zinc-blende aluminium arsenide, +1% biaxial strain in the (111) plane
functional: B3LYP
computed band-gap energy: 2.8 eV
observed: unstrained AlAs (cubic, F-43m): band gap = 2.16 eV (indirect)

PdTe2 (palladium ditelluride) (P-3m1)
functional: PBEsol
remark: without LO-TO splitting
maximum zone-center phonon frequency (no LO-TO splitting): 184 1/cm

Pa3TaSb5 (P63/mcm)
functional: r²SCAN+rVV10
density: 11.08 g/cm³
formation energy with respect to competing phases: 22 meV atom⁻¹
crystal binding energy relative to isolated atoms: 5.32 eV/atom
N(EF): 0.70 per eV per atom

Zn3CdCl8 (R-3m), sheet, 1 layer
functional: PET-OMat-S+D3(BJ) (machine-learned potential)
cleavage energy: 0.2 J m-2

LiLuGe2O6 (P312)
functional: r²SCAN
density: 6.92 g/cm³
formation energy with respect to competing phases: 76 meV atom⁻¹
crystal binding energy relative to isolated atoms: 5.47 eV/atom

MgSc2O4 (Imma)
functional: r²SCAN
volume: 12 Å3/atom

ZrMnSiH (P4/nmm)
functional: PBE
largest local moment: 1.95 μ_B
net magnetization: 0.49 T
magnitude of the spin polarisation of the Fermi-level density of states: 0.0 %
energy gain of the FM state over the most stable alternative spin configuration: 13 meV per magnetic atom

GaP3O9 (gallium metaphosphate) (P-6c2)
functional: r²SCAN
computed minimum direct energy gap: 5.92 eV